DFT results

crystal	symmetry	system	theory	calculated band gap [eV]	experimental value
gray As	R-3m, No. 166	uniaxially strained by +1.5% along [11-20]	r2SCAN+rVV10	0.00	unstrained As (amorphous): band gap = 1.18 eV (300 K)
orthorhombic CuZn3	Pmm2, No. 25	-	DFT (r2SCAN)	0.00	-